With HSE06 + SOC, we obtain for mobile electrons in hexagonal scandium gallium oxide (ScGaO3) (P6_3cm) a thermoelectric power at 300 K and a carrier density of 1e+18 cm⁻³ of -385 μV/K, a thermoelectric power at 300 K and a carrier density of 1e+19 cm⁻³ of -193 μV/K and a thermoelectric power at 300 K and a carrier density of 1e+20 cm⁻³ of -58 μV/K. With r²SCAN, we obtain for orthorhombic Zn2GaMg intermetallic (Pmma) (-2% [001] uniaxial strain) a V/N of 16 Å3/atom. With r²SCAN+rVV10, we obtain for orthorhombic TaNi3 (010) on cubic Cr (110) a W_sep of 4.79 J/m², a minimum interfacial distance of 2.35 Å and a ΔΦ (TaNi3 relative to Cr) of -0.000242 eV. Calculations on Mn2VO3(PO4) (Cm) with r²SCAN+U yield a shear modulus μ of 36.3 GPa, a tensile modulus of 96.4 GPa, a Poisson's coefficient ν of 0.33, a density ρ of 3.81 g/cm3, a bulk modulus of 81.8 GPa and a universal anisotropy of 1.8. Calculations on monoclinic cesium rubidium hydride (Cs5RbH6) (C2/m) with r²SCAN+rVV10 yield a V_zz(Rb) of -0.24 ×10²¹ V/m², an EFG asymmetry parameter η at the Rb site of 0.48, a Rb quadrupolar coupling magnitude of 0.767 MHz and a highest pure quadrupole resonance frequency of rubidium of 0.398 MHz. With r²SCAN, we obtain for tetragonal Y3Pd12Sn intermetallic (P4/mmm) an ω_p of 3.28 eV, a r.m.s. Fermi speed of 5.23 ×10⁵ m/s, a resistivity–mean free path product (ρλ) of 25.4 ×10⁻¹⁶ Ω m², a lowest Drude plasma frequency of 2.65 eV, an ω_p,max of 3.56 eV and a ρλ product along the best axis of 22.3 ×10⁻¹⁶ Ω m². Calculations on Cd substituting for Na in Na4BeAlSi4O12Cl (I-4) (1 in 8) with LDA yield a net magnetic moment of the simulation cell (spin only) of 1 μB and a maximum spin magnetic moment on a single atom of 0.174 μB. Calculations on a Ho-on-Zn substitution in orthorhombic magnesium zinc oxide (MgZn2O3) (Imm2) (in the growth limit that most favours this defect) with r²SCAN with HSE06 band edges yield a defect formation energy E^f for a mid-gap Fermi level of 0.25 eV.